Simulation summary

Fe3AuAl4 in No. 123 by r2SCAN meta-GGA → absorption of a small sphere in water (400 to 700 nm) 16 μm²/μm³, absorption of a small sphere in water (700 to 1350 nm) 5.8 μm²/μm³
K4Mn3Cl10 in I4/mmm by r2SCAN+U+rVV10 → energy above hull 21 meV/atom, density 2.54 g/cm³